Simulation summary

## Al2PuAmO6 in No. 121
r2SCAN+U results
Am 6d orbital occupancy per atom: 1.1
mean energy of the filled americium 6d states measured from the Fermi level: -5.11 eV
Am 5f orbital occupancy per atom: 6.3
mean energy of the filled americium 5f states measured from the Fermi level: -1.18 eV
O 2p orbital occupancy per atom: 5.0
mean energy of the filled oxygen 2p states measured from the Fermi level: -4.62 eV

## Hf2NbTe in No. 123
r²SCAN results
Te 5p orbital occupancy per atom: 4.2
mean energy of the filled tellurium 5p states measured from the Fermi level: -5.04 eV

## Y6NiGa2 in P-62m
r²SCAN results
Y 4d orbital occupancy per atom: 2.0
mean energy of the filled yttrium 4d states measured from the Fermi level: -1.31 eV
Ni 3d orbital occupancy per atom: 8.8
mean energy of the filled nickel 3d states measured from the Fermi level: -1.96 eV
Ga 4s orbital occupancy per atom: 1.2
mean energy of the filled gallium 4s states measured from the Fermi level: -5.97 eV

## YNMO in No. 12
r2SCAN+U results
O 2p orbital occupancy per atom: 5.0
occupied O 2p band centre relative to the VBM: -3.14 eV

## Li3NpCl8 in R-3m
r2SCAN+rVV10 results
Np 6d orbital occupancy per atom: 2.4
Np 5f orbital occupancy per atom: 3.8
Cl 3p orbital occupancy per atom: 5.4
occupied Cl 3p band centre relative to the VBM: -2.09 eV

## La8Co4Ag in No. 12
r²SCAN results
Ag 4d orbital occupancy per atom: 9.7
mean energy of the filled silver 4d states measured from the Fermi level: -5.46 eV

## Tm4Ni13C4 in No. 65
r²SCAN results
Tm 5d orbital occupancy per atom: 2.2
mean energy of the filled thulium 5d states measured from the Fermi level: -2.97 eV
Ni 3d orbital occupancy per atom: 8.8
mean energy of the filled nickel 3d states measured from the Fermi level: -2.20 eV
C 2p orbital occupancy per atom: 3.5
mean energy of the filled carbon 2p states measured from the Fermi level: -5.71 eV

## C24H28O11S2 in C2
r2SCAN+rVV10 results
S 3p orbital occupancy per atom: 1.4
occupied S 3p band centre relative to the VBM: -6.68 eV

## GdCrRuO6 in No. 9
r2SCAN+U results
Ru 4d orbital occupancy per atom: 5.5
occupied Ru 4d band centre relative to the VBM: -4.26 eV
O 2p orbital occupancy per atom: 4.8
occupied O 2p band centre relative to the VBM: -3.30 eV

## ScHfAl in I4mm
r²SCAN results
Sc 3d orbital occupancy per atom: 1.9
mean energy of the filled scandium 3d states measured from the Fermi level: -1.38 eV
Hf 5d orbital occupancy per atom: 3.1
mean energy of the filled hafnium 5d states measured from the Fermi level: -1.66 eV
Al 3p orbital occupancy per atom: 2.4
mean energy of the filled aluminum 3p states measured from the Fermi level: -2.75 eV

## neodymium perchlorate in No. 176
r²SCAN results
Nd 5d orbital occupancy per atom: 1.1
occupied Nd 5d band centre relative to the VBM: -5.22 eV
Cl 3p orbital occupancy per atom: 1.4
occupied Cl 3p band centre relative to the VBM: -7.34 eV
O 2p orbital occupancy per atom: 4.7
occupied O 2p band centre relative to the VBM: -2.74 eV

## C18H16FNO2S2 in No. 2
r2SCAN+rVV10 results
N 2p orbital occupancy per atom: 3.6
occupied N 2p band centre relative to the VBM: -3.66 eV
S 3p orbital occupancy per atom: 2.7
occupied S 3p band centre relative to the VBM: -4.59 eV
F 2p orbital occupancy per atom: 5.2
occupied F 2p band centre relative to the VBM: -6.07 eV

## La2MgMnO6 in C2/m
r2SCAN+U results
O 2p orbital occupancy per atom: 5.0
occupied O 2p band centre relative to the VBM: -1.93 eV

## Ba3PtAs4 in No. 71
r2SCAN+rVV10 results
As 4p orbital occupancy per atom: 4.2
mean energy of the filled arsenic 4p states measured from the Fermi level: -2.86 eV

## Hf4GaP in I422
r²SCAN results
P 3p orbital occupancy per atom: 3.6
mean energy of the filled phosphorus 3p states measured from the Fermi level: -4.31 eV

## PaGeMoO6 in No. 163
r2SCAN+U results
Ge 4p orbital occupancy per atom: 0.9
occupied Ge 4p band centre relative to the VBM: -5.58 eV
Mo 4d orbital occupancy per atom: 4.0
occupied Mo 4d band centre relative to the VBM: -2.52 eV
O 2p orbital occupancy per atom: 4.8
occupied O 2p band centre relative to the VBM: -3.41 eV

## Y3Ir2AuIn3 in No. 189
r²SCAN results
Y 4d orbital occupancy per atom: 2.0
mean energy of the filled yttrium 4d states measured from the Fermi level: -2.48 eV
Ir 5d orbital occupancy per atom: 8.2
mean energy of the filled iridium 5d states measured from the Fermi level: -2.26 eV
Au 5d orbital occupancy per atom: 9.5
mean energy of the filled gold 5d states measured from the Fermi level: -5.32 eV

## Pt8Cu3B2 in C2/m
r²SCAN results
Pt 5d orbital occupancy per atom: 9.0
mean energy of the filled platinum 5d states measured from the Fermi level: -3.33 eV
Cu 3d orbital occupancy per atom: 9.7
mean energy of the filled copper 3d states measured from the Fermi level: -2.53 eV
B 2p orbital occupancy per atom: 2.4
mean energy of the filled boron 2p states measured from the Fermi level: -5.39 eV

## BaAu2Ge2 in No. 129
r²SCAN results
Ge 4p orbital occupancy per atom: 3.2
mean energy of the filled germanium 4p states measured from the Fermi level: -2.98 eV

## Li2UTi2Se6 in No. 12
r²SCAN results
U 6d orbital occupancy per atom: 2.5
U 5f orbital occupancy per atom: 2.9
mean energy of the filled uranium 5f states measured from the Fermi level: -1.02 eV
Ti 3d orbital occupancy per atom: 2.7
mean energy of the filled titanium 3d states measured from the Fermi level: -2.56 eV
Se 4p orbital occupancy per atom: 4.7

## Ba3Ga2Te6 in No. 15
r2SCAN+rVV10 results
Ba 5p orbital occupancy per atom: 6.0
occupied Ba 5p band centre relative to the VBM: -13.29 eV
Ga 4s orbital occupancy per atom: 1.1
occupied Ga 4s band centre relative to the VBM: -6.92 eV
Ga 4p orbital occupancy per atom: 2.0
Te 5s orbital occupancy per atom: 1.8

## AcRhH6 in No. 166
r²SCAN results
Ac 6d orbital occupancy per atom: 1.7
occupied Ac 6d band centre relative to the VBM: -2.35 eV
Ac 5f orbital occupancy per atom: 0.5
occupied Ac 5f band centre relative to the VBM: -1.64 eV
Rh 4d orbital occupancy per atom: 8.1
occupied Rh 4d band centre relative to the VBM: -1.68 eV

## C36H28Fe3N10S2 in P-1
r2SCAN+rVV10 results
H 1s orbital occupancy per atom: 0.7
occupied H 1s band centre relative to the VBM: -7.31 eV
S 3p orbital occupancy per atom: 4.3
occupied S 3p band centre relative to the VBM: -2.57 eV

## CeNb6Cl18 in No. 148
r2SCAN+U results
Ce 5d orbital occupancy per atom: 1.5
Ce 4f orbital occupancy per atom: 1.2
occupied Ce 4f band centre relative to the VBM: -0.78 eV
Nb 4d orbital occupancy per atom: 3.8
occupied Nb 4d band centre relative to the VBM: -3.32 eV
Cl 3p orbital occupancy per atom: 5.3

## C13H20ClGaN2O2 in No. 2
r2SCAN+rVV10 results
Cl 3p orbital occupancy per atom: 5.5
occupied Cl 3p band centre relative to the VBM: -2.31 eV

## CuMn5O12 in No. 12
r2SCAN+U+rVV10 results
Cu 3d orbital occupancy per atom: 8.9
occupied Cu 3d band centre relative to the VBM: -4.86 eV
Mn 3d orbital occupancy per atom: 4.8
occupied Mn 3d band centre relative to the VBM: -3.92 eV
O 2p orbital occupancy per atom: 4.8
occupied O 2p band centre relative to the VBM: -2.94 eV

## VMn2CoIr2Ga2 in No. 115
r²SCAN results
V 3d orbital occupancy per atom: 3.9
mean energy of the filled vanadium 3d states measured from the Fermi level: -1.52 eV
Mn 3d orbital occupancy per atom: 5.6
mean energy of the filled manganese 3d states measured from the Fermi level: -2.39 eV
Co 3d orbital occupancy per atom: 7.9
mean energy of the filled cobalt 3d states measured from the Fermi level: -1.71 eV

## C8H5CuN2O2 in P21/c
r2SCAN+rVV10 results
N 2p orbital occupancy per atom: 3.0
occupied N 2p band centre relative to the VBM: -6.78 eV
H 1s orbital occupancy per atom: 0.6
occupied H 1s band centre relative to the VBM: -7.76 eV

## YbCd2Sb2 in No. 164
r2SCAN+rVV10 results
Yb 5d orbital occupancy per atom: 1.8
Yb 4f orbital occupancy per atom: 13.9
mean energy of the filled ytterbium 4f states measured from the Fermi level: -0.29 eV
Cd 4d orbital occupancy per atom: 10
mean energy of the filled cadmium 4d states measured from the Fermi level: -9.88 eV
Sb 5s orbital occupancy per atom: 1.6

## TiTaMo in No. 12
r²SCAN results
Ti 3d orbital occupancy per atom: 2.8
mean energy of the filled titanium 3d states measured from the Fermi level: -1.53 eV
Ta 5d orbital occupancy per atom: 4.0
mean energy of the filled tantalum 5d states measured from the Fermi level: -1.93 eV
Mo 4d orbital occupancy per atom: 5.4
mean energy of the filled molybdenum 4d states measured from the Fermi level: -2.00 eV

## Ti3Pt5 in Fmmm
r²SCAN results
Ti 3d orbital occupancy per atom: 2.8
mean energy of the filled titanium 3d states measured from the Fermi level: -2.48 eV
Pt 5d orbital occupancy per atom: 8.9
mean energy of the filled platinum 5d states measured from the Fermi level: -4.06 eV

## SrIrAs2 in No. 166
r²SCAN results
Ir 5d orbital occupancy per atom: 8.1
mean energy of the filled iridium 5d states measured from the Fermi level: -2.83 eV
As 4s orbital occupancy per atom: 1.7
mean energy of the filled arsenic 4s states measured from the Fermi level: -11.30 eV
As 4p orbital occupancy per atom: 3.8
mean energy of the filled arsenic 4p states measured from the Fermi level: -3.47 eV